Ca2LaTaO6 (R-3), -0.8% biaxial strain in the (0001) plane | DFT (PBEsol) | strain energy: 1.757 meV/atom | mean biaxial stress (tension positive): -2.482 GPa
Sr2GeO4 (Fddd, No. 70) | DFT (r2SCAN) | stiffness coefficient c11: 152 GPa | stiffness coefficient c12: 49.2 GPa | stiffness coefficient c13: 62.8 GPa | stiffness coefficient c22: 134 GPa | stiffness coefficient c23: 41.8 GPa | stiffness coefficient c33: 198 GPa